Simulation summary

Calculations on NbCrSe5 (space group P21/m) with rev-vdW-DF2 yield a total magnetic moment per formula unit of 2.68 μB. Calculations on UB2C (space group R-3m) with r2SCAN (remark: other calculations of this phase find no net moment) yield a magnetic moment of 2.04 μB/formula unit. Calculations on Hf2CoCuSn2 (space group P-4m2) with r2SCAN yield a net magnetic moment of 0.00 μB per formula unit. With PBE, we obtain for CoFePt3Ni3 (space group P-4m2) (remark: another spin order may be lower) a net moment per formula unit of 8.38 μB.